Simulation summary

## AlB₂Mn₂Rh₅ (#127)
r²SCAN results
energy above hull: 0.0 meV/atom
cohesive energy: 5.63 eV/atom
states at Fermi level: 0.28 per eV per atom
unenhanced Sommerfeld coefficient: 6.6 mJ/(mol K²)
density: 9.00 g/cm³